Ag3SF (space group C2/m) / r2SCAN shifted to the HSE06 gap / calculated blueshift of the absorption onset from the bandgap: 0.07 eV / threshold energy for direct absorption of 10 per micrometer: 2.38 eV / 589 nm absorption coefficient due to k-conserving transitions: 6.2 per μm / limiting efficiency of a 0.5-micrometre-thick solar cell based on the direct absorption spectrum: 18.6 %
Fe2OF3 (space group Amm2) / r2SCAN+U shifted to the HSE06 gap / calculated blueshift of the absorption onset from the bandgap: 1.89 eV / threshold energy for direct absorption of 10 per micrometer: 3.33 eV / 589 nm absorption coefficient due to k-conserving transitions: 0.00 per μm / limiting efficiency of a 0.5-micrometre-thick solar cell based on the direct absorption spectrum: 0.9 %
K3NaSe4 (space group Immm) / r2SCAN+rVV10 shifted to the HSE06 gap / calculated blueshift of the absorption onset from the bandgap: 0.93 eV / threshold energy for direct absorption of 10 per micrometer: 4.23 eV / 589 nm absorption coefficient due to k-conserving transitions: 0.51 per μm / limiting efficiency of a 0.5-micrometre-thick solar cell based on the direct absorption spectrum: 8.0 %
CsZnScTe2Se (space group Cmcm) / r2SCAN+rVV10 shifted to the HSE06 gap / calculated blueshift of the absorption onset from the bandgap: 0.05 eV / threshold energy for direct absorption of 10 per micrometer: 2.30 eV / 589 nm absorption coefficient due to k-conserving transitions: 6.0 per μm / limiting efficiency of a 0.5-micrometre-thick solar cell based on the direct absorption spectrum: 25.3 %
Sr3Cu2RhO9 (space group P-3m1) / r2SCAN shifted to the HSE06 gap / calculated blueshift of the absorption onset from the bandgap: 0.10 eV / threshold energy for direct absorption of 10 per micrometer: 1.22 eV / 589 nm absorption coefficient due to k-conserving transitions: 74 per μm / limiting efficiency of a 0.5-micrometre-thick solar cell based on the direct absorption spectrum: 29.4 %
Na2TlPuI6 (space group R3) / r2SCAN+rVV10 shifted to the HSE06 gap / calculated blueshift of the absorption onset from the bandgap: 0.24 eV / threshold energy for direct absorption of 10 per micrometer: 4.81 eV / 589 nm absorption coefficient due to k-conserving transitions: 0.00 per μm / limiting efficiency of a 0.5-micrometre-thick solar cell based on the direct absorption spectrum: 4.6 %
Li2ZnRhF8 (space group Cmmm) / r2SCAN shifted to the HSE06 gap / calculated blueshift of the absorption onset from the bandgap: 0.04 eV / threshold energy for direct absorption of 10 per micrometer: 4.21 eV / 589 nm absorption coefficient due to k-conserving transitions: 0.00 per μm / limiting efficiency of a 0.5-micrometre-thick solar cell based on the direct absorption spectrum: 13.4 %
Na3MnRh2S6 (space group C2/m) / r2SCAN shifted to the HSE06 gap / calculated blueshift of the absorption onset from the bandgap: 0.08 eV / threshold energy for direct absorption of 10 per micrometer: 1.10 eV / 589 nm absorption coefficient due to k-conserving transitions: 12 per μm / limiting efficiency of a 0.5-micrometre-thick solar cell based on the direct absorption spectrum: 22.5 %
Bi2GeS4 (space group R-3m) / r2SCAN+rVV10 shifted to the HSE06 gap / calculated blueshift of the absorption onset from the bandgap: 0.44 eV / threshold energy for direct absorption of 10 per micrometer: 2.04 eV / 589 nm absorption coefficient due to k-conserving transitions: 18 per μm / limiting efficiency of a 0.5-micrometre-thick solar cell based on the direct absorption spectrum: 23.4 %
Ba4AsPI2 (space group P2/m) / r2SCAN+rVV10 shifted to the HSE06 gap / calculated blueshift of the absorption onset from the bandgap: 0.05 eV / threshold energy for direct absorption of 10 per micrometer: 2.51 eV / 589 nm absorption coefficient due to k-conserving transitions: 5.5 per μm / limiting efficiency of a 0.5-micrometre-thick solar cell based on the direct absorption spectrum: 25.2 %
SrCaZnSbP (space group Cmc2_1) / r2SCAN+rVV10 shifted to the HSE06 gap / calculated blueshift of the absorption onset from the bandgap: 1.27 eV / threshold energy for direct absorption of 10 per micrometer: 2.33 eV / 589 nm absorption coefficient due to k-conserving transitions: 5.5 per μm / limiting efficiency of a 0.5-micrometre-thick solar cell based on the direct absorption spectrum: 6.4 %
Ga4SnTe7 (space group Pmn2_1) / r2SCAN+rVV10 shifted to the HSE06 gap / calculated blueshift of the absorption onset from the bandgap: 0.24 eV / threshold energy for direct absorption of 10 per micrometer: 2.17 eV / 589 nm absorption coefficient due to k-conserving transitions: 6.1 per μm / limiting efficiency of a 0.5-micrometre-thick solar cell based on the direct absorption spectrum: 24.5 %
NaLi2PdCl6 (space group P1) / r2SCAN shifted to the HSE06 gap / calculated blueshift of the absorption onset from the bandgap: 0.10 eV / threshold energy for direct absorption of 10 per micrometer: 3.09 eV / 589 nm absorption coefficient due to k-conserving transitions: 1.3 per μm / limiting efficiency of a 0.5-micrometre-thick solar cell based on the direct absorption spectrum: 9.5 %
InSiTe3 (space group C2/m) / r2SCAN+rVV10 shifted to the HSE06 gap / calculated blueshift of the absorption onset from the bandgap: 0.37 eV / threshold energy for direct absorption of 10 per micrometer: 2.08 eV / 589 nm absorption coefficient due to k-conserving transitions: 11 per μm / limiting efficiency of a 0.5-micrometre-thick solar cell based on the direct absorption spectrum: 25.3 %
Cs2CuF8 (space group C2/m) / r2SCAN shifted to the HSE06 gap / calculated blueshift of the absorption onset from the bandgap: 0.06 eV / threshold energy for direct absorption of 10 per micrometer: 3.95 eV / 589 nm absorption coefficient due to k-conserving transitions: 0.29 per μm / limiting efficiency of a 0.5-micrometre-thick solar cell based on the direct absorption spectrum: 8.3 %
NbOICl2 (space group C2) / r2SCAN+rVV10 shifted to the HSE06 gap / calculated blueshift of the absorption onset from the bandgap: 0.11 eV / threshold energy for direct absorption of 10 per micrometer: 2.58 eV / 589 nm absorption coefficient due to k-conserving transitions: 0.00 per μm / limiting efficiency of a 0.5-micrometre-thick solar cell based on the direct absorption spectrum: 17.3 %
Tl2CrPu3O12 (space group C2/m) / r2SCAN shifted to the HSE06 gap / calculated blueshift of the absorption onset from the bandgap: 0.15 eV / threshold energy for direct absorption of 10 per micrometer: 2.29 eV / 589 nm absorption coefficient due to k-conserving transitions: 2.3 per μm / limiting efficiency of a 0.5-micrometre-thick solar cell based on the direct absorption spectrum: 20.7 %
BaMo6O10 (space group Pnma) / r2SCAN+U shifted to the HSE06 gap / calculated blueshift of the absorption onset from the bandgap: 0.22 eV / threshold energy for direct absorption of 10 per micrometer: 1.12 eV / 589 nm absorption coefficient due to k-conserving transitions: 16 per μm / limiting efficiency of a 0.5-micrometre-thick solar cell based on the direct absorption spectrum: 23.1 %
Ba2LaFe3O8 (space group P4/mmm) / r2SCAN+U shifted to the HSE06 gap / calculated blueshift of the absorption onset from the bandgap: 0.89 eV / threshold energy for direct absorption of 10 per micrometer: 3.80 eV / 589 nm absorption coefficient due to k-conserving transitions: 0.00 per μm / limiting efficiency of a 0.5-micrometre-thick solar cell based on the direct absorption spectrum: 2.7 %
AcTeBr (space group Pnma) / r2SCAN+rVV10 shifted to the HSE06 gap / calculated blueshift of the absorption onset from the bandgap: 0.83 eV / threshold energy for direct absorption of 10 per micrometer: 3.54 eV / 589 nm absorption coefficient due to k-conserving transitions: 0.083 per μm / limiting efficiency of a 0.5-micrometre-thick solar cell based on the direct absorption spectrum: 9.0 %
Rb3HgF6 (space group P21/c) / r2SCAN shifted to the HSE06 gap / calculated blueshift of the absorption onset from the bandgap: 0.02 eV / threshold energy for direct absorption of 10 per micrometer: 2.25 eV / 589 nm absorption coefficient due to k-conserving transitions: 0.00 per μm / limiting efficiency of a 0.5-micrometre-thick solar cell based on the direct absorption spectrum: 11.7 %
CaBiCrO5 (space group P2_1/c) / r2SCAN+U shifted to the HSE06 gap / calculated blueshift of the absorption onset from the bandgap: 0.07 eV / threshold energy for direct absorption of 10 per micrometer: 2.37 eV / 589 nm absorption coefficient due to k-conserving transitions: 0.00 per μm / limiting efficiency of a 0.5-micrometre-thick solar cell based on the direct absorption spectrum: 9.7 %
Fr2FeSe2 (space group Ibam) / r2SCAN+rVV10 shifted to the HSE06 gap / calculated blueshift of the absorption onset from the bandgap: 0.27 eV / threshold energy for direct absorption of 10 per micrometer: 2.63 eV / 589 nm absorption coefficient due to k-conserving transitions: 0.00 per μm / limiting efficiency of a 0.5-micrometre-thick solar cell based on the direct absorption spectrum: 9.5 %
LiLa2TcO6 (space group P2_1/c) / r2SCAN shifted to the HSE06 gap / calculated blueshift of the absorption onset from the bandgap: 0.06 eV / threshold energy for direct absorption of 10 per micrometer: 1.62 eV / limiting efficiency of a 0.5-micrometre-thick solar cell based on the direct absorption spectrum: 20.0 %
Cs2CrCl4F2 (space group C2/m) / r2SCAN+U+rVV10 shifted to the HSE06 gap / calculated blueshift of the absorption onset from the bandgap: 0.14 eV / threshold energy for direct absorption of 10 per micrometer: 2.58 eV / 589 nm absorption coefficient due to k-conserving transitions: 1.9 per μm / limiting efficiency of a 0.5-micrometre-thick solar cell based on the direct absorption spectrum: 20.0 %
C2H5CuINS (space group P31c) / r2SCAN+rVV10 shifted to the HSE06 gap / calculated blueshift of the absorption onset from the bandgap: 0.50 eV / threshold energy for direct absorption of 10 per micrometer: 3.58 eV / 589 nm absorption coefficient due to k-conserving transitions: 0.00 per μm / limiting efficiency of a 0.5-micrometre-thick solar cell based on the direct absorption spectrum: 4.0 %
K2In2RuO6 (space group C2/m) / r2SCAN shifted to the HSE06 gap / calculated blueshift of the absorption onset from the bandgap: 0.03 eV / threshold energy for direct absorption of 10 per micrometer: 1.94 eV / limiting efficiency of a 0.5-micrometre-thick solar cell based on the direct absorption spectrum: 19.8 %
Zn2Fe3VO8 (space group C2/m) / r2SCAN+U shifted to the HSE06 gap / calculated blueshift of the absorption onset from the bandgap: 0.31 eV / limiting efficiency of a 0.5-micrometre-thick solar cell based on the direct absorption spectrum: 17.7 %
Ba2As2Te5 (space group P2_1) / r2SCAN+rVV10 shifted to the HSE06 gap / calculated blueshift of the absorption onset from the bandgap: 0.07 eV / threshold energy for direct absorption of 10 per micrometer: 1.17 eV / 589 nm absorption coefficient due to k-conserving transitions: 30 per μm / limiting efficiency of a 0.5-micrometre-thick solar cell based on the direct absorption spectrum: 21.9 %
C32H28Cl2CuN4O2 (space group P-1) / r2SCAN+rVV10 shifted to the HSE06 gap / calculated blueshift of the absorption onset from the bandgap: 0.45 eV / threshold energy for direct absorption of 10 per micrometer: 3.41 eV / 589 nm absorption coefficient due to k-conserving transitions: 0.00 per μm / limiting efficiency of a 0.5-micrometre-thick solar cell based on the direct absorption spectrum: 6.2 %
LiPbSeI (space group R3m) / r2SCAN shifted to the HSE06 gap+SOC / calculated blueshift of the absorption onset from the bandgap: 0.01 eV / threshold energy for direct absorption of 10 per micrometer: 2.59 eV / 589 nm absorption coefficient due to k-conserving transitions: 3.0 per μm / limiting efficiency of a 0.5-micrometre-thick solar cell based on the direct absorption spectrum: 26.2 %
Na2CaCeTe4 (space group P2/m) / r2SCAN+rVV10 shifted to the HSE06 gap / calculated blueshift of the absorption onset from the bandgap: 0.42 eV / threshold energy for direct absorption of 10 per micrometer: 1.98 eV / 589 nm absorption coefficient due to k-conserving transitions: 23 per μm / limiting efficiency of a 0.5-micrometre-thick solar cell based on the direct absorption spectrum: 21.2 %